Calculated properties

bismuth copper selenium oxide [P4/nmm, tetragonal] by DFT (r2SCAN) → directionally averaged high-frequency permittivity 12.93
Ag2ZnSiTe4 [I-42m, tetragonal] by r2SCAN+rVV10 and r2SCAN → directionally averaged high-frequency permittivity 9.73
AgBi2CuO2Se2 [P-4m2, tetragonal] by DFT (r2SCAN) → directionally averaged high-frequency permittivity 11.82
InNbO4 [P2/c] by DFT (r2SCAN) → directionally averaged high-frequency permittivity 4.80, ⟨ε_static⟩ 19.5, average polar optical phonon energy ħω_po 76 meV, ⟨ħω_ph⟩ 45 meV